formula; symmetry; method; result
rock-salt RbF; Fm-3m; LDA; unit cell volume (Z = 4) 163.1 Å³
LaAg₂Si₂; I4/mmm; PET-OMat-S (machine-learned potential); unit cell volume (10 atoms) 199.0 Å³
Zr4CN3; Pm-3m; HSE06; unit cell volume (Z = 1) 97.00 Å³
LaTaN2O; P21/c; PBEsol; "unit-cell volume 259.5 Å³; number of formula units Z 4"
Zr₈Cr; I4/mmm; r2SCAN; unit cell volume (18 atoms) 392.1 Å³
Hf₂Sn; Pnma; r2SCAN+rVV10; conventional cell volume (Z = 4) 255.1 Å³
HfPdSi; F4̄3m; PBEsol; "volume of the unit cell (12 atoms) 215.9 Å³; volume per atom 17.99 Å³"
B2NP; Pmn21; PBEsol; conventional cell volume (8 atoms) 68.38 Å³
CdHg₃SeS₃; R3m; PET-MAD-S 1.6 (machine-learned potential); volume of the unit cell (hexagonal axes, 24 atoms) 643.8 Å³
FeNi₅Pt₂; I4/mmm; r2SCAN; "unit cell volume 193.0 Å³; number of formula units Z 2"
Li₂SrCl₄; I4̄; r2SCAN; "unit cell volume 324.8 Å³; number of atoms in the cell 14"
Sc₆NiCu₅; Cmmm; r2SCAN; "cell volume V (24 atoms) 401.0 Å³; volume per atom 16.71 Å³"
InMo; Pm3̄m; r2SCAN; "volume of the conventional unit cell (Z = 1) 35.62 Å³; volume per atom 17.81 Å³"
BaSr4; R-3m; PET-OMAD-S (machine-learned potential); "volume of the conventional unit cell (hexagonal axes) 788.2 Å³; number of formula units Z 3; volume per atom 52.55 Å³"
V₂TaNbO₈; Immm; PBE; "volume of the unit cell 269.2 Å³; number of atoms in the cell 24; volume per atom 11.22 Å³"
TiZr₃Mo₂C₃; P3m1; optPBE-vdW; cell volume (Z = 1) 134.6 Å³
scheelite calcium tungstate; -; r2SCAN; conventional cell volume (24 atoms) 311.8 Å³
PtAu₂Zn; I4̄m2; MACE-MPA-0 (machine-learned potential); cell volume V (Z = 2) 131.7 Å³
LiZn₂Al; P6̄m2; r2SCAN; unit cell volume (4 atoms) 60.00 Å³
Pd₄InGaAl₄; C2/m; r2SCAN; unit cell volume (20 atoms) 334.4 Å³
MnFe2PdNi2; Cm; PBEsol; unit cell volume (Z = 2) 142.4 Å³
HgAl₂Te₄; P4̄2m; r2SCAN+rVV10; cell volume (7 atoms) 224.8 Å³
ZrRh₂SnSb₂; P4̄m2; r2SCAN+rVV10; unit cell volume (Z = 2) 253.0 Å³
Sr3CaNi; P21/m; r2SCAN; unit cell volume (Z = 2) 434.9 Å³